1. GdNiAs (#194): PBEsol unit cell volume 107.8 Å³, number of atoms in the cell 6
2. cubic perovskite LiTaO3: PBEsol cell volume V (5 atoms) 60.79 Å³
3. half-Heusler YNiSb: PBEsol cell volume V 246.5 Å³, number of atoms in the cell 12
4. K2LiRhBr6 (P-3m1): r²SCAN+rVV10 unit cell volume (Z = 1) 282.8 Å³
5. CsTaAs2 (#122): r²SCAN+rVV10 volume of the conventional unit cell (16 atoms) 589.8 Å³
6. In2GaSc3N6 (#8): PBE unit-cell volume (Z = 2) 350.6 Å³
7. CsTi2Po2O (#123): r2SCAN unit cell volume 163.1 Å³, number of formula units Z 1
8. B4NPAs2 (#160): GFN1-xTB (tight binding) cell volume V (hexagonal axes) 266.4 Å³, number of atoms in the cell 24, volume per atom 11.10 Å³
9. Li2Hg2O3 (#63): r2SCAN volume of the conventional unit cell 418.0 Å³, number of atoms in the cell 28
10. YLF (LiYF4): PBE unit-cell volume (24 atoms) 295.9 Å³
11. RbSbCl3F (#1): PBEsol cell volume V 182.9 Å³, number of atoms in the cell 6
12. InAl3P4 (P3m1): AM05 cell volume 173.4 Å³, number of formula units Z 1, volume per atom 21.68 Å³
13. VNi (Pm-3m): HSE06 (remark: doubtful) cell volume V 25.20 Å³, number of formula units Z 1
14. Hf2Sn3Se10 (#12): r²SCAN+D3(BJ) cell volume 783.1 Å³, number of atoms in the cell 30
15. RbNi3AlO8 (R-3m): r²SCAN+rVV10 unit cell volume (hexagonal axes) 538.6 Å³, number of atoms in the cell 39
16. ZnSe: r²SCAN+D3(BJ) conventional cell volume (Z = 4) 178.0 Å³, volume per atom 22.25 Å³
17. cassiterite (SnO2): PBEsol volume of the unit cell 73.28 Å³, number of atoms in the cell 6
18. Be2SiC2 (#115): r2SCAN unit-cell volume (5 atoms) 43.35 Å³
19. Cd4HgS4Te (Cm): HSE06 cell volume V (20 atoms) 545.4 Å³
20. TiTaSi4 (#22): PBEsol unit-cell volume (Z = 4) 337.4 Å³
21. Cu9Ag (#47): r2SCAN unit cell volume 120.7 Å³, number of atoms in the cell 10
22. L21 FeCo2Ga: HSE06 unit-cell volume (Z = 4) 195.6 Å³
23. HfMoTiN3 (#164): MS-PBEl volume of the unit cell (Z = 2) 125.0 Å³, volume per atom 10.41 Å³
24. LiHCl2 (#31): r²SCANh unit cell volume 137.0 Å³, number of formula units Z 2, volume per atom 17.12 Å³